## V2Pd7Te2 [Amm2], double counting: fixed, bands: pbesol, kelvin: 600
PBEsol+DMFT at 600 K with a fixed double counting results
magnetic ions' share of the states at the poorer edge of the gap by DMFT, taken as 0 if there is no gap or a wide band sets it: 0.00 %

## W2MnB2 [P4/mbm], double counting: fixed, bands: r2scan, kelvin: 600
r2SCAN+DMFT at 600 K with a fixed double counting results
magnetic ions' share of the states at the poorer edge of the gap by DMFT, taken as 0 if there is no gap or a wide band sets it: 0.00 %